| formula | space group | theory | result |
|---|---|---|---|
| MgZrNi₂ | P4/mmm, No. 123 | r²SCAN | average QTAIM charge of Mg 1.54 e; average QTAIM charge of Zr 1.43 e; average QTAIM charge of Ni -1.49 e |
| Ti6PtTe2 | P-62m | r²SCAN | average QTAIM charge of Ti 1.06 e; average QTAIM charge of Pt -2.72 e; average QTAIM charge of Te -1.82 e |
| SrAuAl₄ | Cmcm, No. 63 | r²SCAN | average QTAIM charge of Sr 1.25 e; average QTAIM charge of Au -3.51 e; average QTAIM charge of Al 0.57 e |
| Y7CuS5 | Cmcm | r²SCAN | average QTAIM charge of Y 1.57 e; average QTAIM charge of Cu -2.39 e; average QTAIM charge of S -1.72 e |
| Pd₂Pt₄Au | C2/m, No. 12 | r²SCAN | average QTAIM charge of Pd 0.13 e; average QTAIM charge of Pt -0.05 e; average QTAIM charge of Au -0.05 e |
| TmAgSi | P-62m | r²SCAN | average QTAIM charge of Tm 1.60 e; average QTAIM charge of Ag -0.52 e; average QTAIM charge of Si -1.08 e |
| SrAu₂Te₂ | I4₁/amd, No. 141 | r²SCAN+rVV10 | average QTAIM charge of Sr 1.51 e; average QTAIM charge of Au -0.24 e; average QTAIM charge of Te -0.52 e |
| Cr₂CAs | P6₃/mmc, No. 194 | r²SCAN | average QTAIM charge of Cr 1.17 e; average QTAIM charge of C -1.56 e; average QTAIM charge of As -0.79 e |
| Sr2Cu4GaGe3 | P-4m2 | r²SCAN | average QTAIM charge of Sr 1.37 e; average QTAIM charge of Cu -0.29 e; average QTAIM charge of Ga -0.02 e; average QTAIM charge of Ge -0.52 e |
| YZn₁₂ | I4/mmm, No. 139 | r²SCAN | average QTAIM charge of Y 1.61 e; average QTAIM charge of Zn -0.13 e |
| C₉H₁₁Cl₃N₂O₅ | P1̄, No. 2 | r²SCAN+rVV10 | average QTAIM charge of C 0.31 e; average QTAIM charge of H 0.30 e; average QTAIM charge of O -0.95 e; average QTAIM charge of N -0.43 e; average QTAIM charge of Cl -0.16 e |
| Ca2SnP | Cmcm | r²SCAN+rVV10 | average QTAIM charge of Ca 1.40 e; average QTAIM charge of Sn -0.84 e; average QTAIM charge of P -1.97 e |
| C₄H₈BF₄LiO | P2₁/c, No. 14 | r²SCAN+rVV10 | average QTAIM charge of Li 0.91 e; average QTAIM charge of H 0.03 e; average QTAIM charge of B 2.52 e; average QTAIM charge of C 0.22 e; average QTAIM charge of O -1.15 e; average QTAIM charge of F -0.87 e |
| La₂Pd₁₂Sb₇ | P3̄, No. 147 | r²SCAN | average QTAIM charge of La 1.60 e; average QTAIM charge of Pd -0.40 e; average QTAIM charge of Sb 0.23 e |
| Li₂GeAs₂ | P2₁/c, No. 14 | r²SCAN | average QTAIM charge of Li 0.87 e; average QTAIM charge of Ge 0.47 e; average QTAIM charge of As -1.11 e |
| Ba2MgAg3Zn4 | P-4m2 | r²SCAN | average QTAIM charge of Ba 1.23 e; average QTAIM charge of Mg 1.28 e; average QTAIM charge of Ag -0.74 e; average QTAIM charge of Zn -0.38 e |